| formula | space group | method | remark | result |
|---|---|---|---|---|
| CaUP$_2$ | R$\bar{3}$m | r2SCAN | - | formation energy -1.36 eV per atom |
| Hf$_2$N$_2$O | I4/mmm | r2SCAN | doubtful | lattice thermal conductivity perpendicular to the c axis at 300 K 32.13 W/m·K |